Calculated properties

When CdMgS2 (space group R3m) is calculated with PET-OMAD-S (machine-learned potential), the unit cell volume (hexagonal axes) is 283.5 Å³ and the number of formula units Z is 3.

We ran DFT (r2SCAN) on Sr4Hf3IrO12 (space group P-1) and found that its unit cell volume (20 atoms) is 266.0 Å³ and its volume per atom is 13.30 Å³.